First-principles data

Calculations on Si₃N₄(101̄0) (P31c) on a Zr₃GeO₈(101) (I4̄2m) substrate with r2SCAN+rVV10 yield a work of separation of 2.57 J/m², a closest atomic contact across the interface of 1.58 Å and a dipole potential step across the interface of 0.73 eV. With DFT-PBEsol, we obtain for AsCu₅Mn (space group P4/mmm) a formation energy from the elements of 0.16 eV atom⁻¹. With DFT-PBEsol, we obtain for ordered BeS₀.₅Se₀.₅ (space group I4̄2d) a lowest optical-branch frequency at the BZ center (negative for an imaginary mode) of 156.7 1/cm, a relative permittivity ε_r (electronic contribution, averaged over directions) of 5.799, a lattice thermal conductivity at 300 K, averaged over x, y and z of 58.06 W/m·K, a lattice contribution to the thermal conductivity normal to the c axis at 300 K of 56.59 W/m·K, a lattice thermal conductivity in the c direction at 300 K of 60.99 W/m·K and an isotopically pure lattice thermal conductivity κ_pure at 300 K, averaged over x, y and z of 74.77 W/m·K. Calculations on the CaV₂O₆·4H₂O(010) surface (space group P1̄) (top layer H, then O (out of OH), H (out of OH), H and O, from the bulk band edges) with DFT (r2SCAN) yield a surface electron affinity (EA) of 3.44 eV.